First-principles data

Formula & Symmetry & Functional & max. clamped EO coefficient r$_{ij}$ [pm/V] & Maximum clamped electro-optic figure of merit n³r/ε (ε along the field) [pm/V] & Maximum n³r (clamped) [pm/V] \\
\hline
BN & #194 & at 0 K, the Pockels tensor & 0.00 & 0.00 & 0.00 \\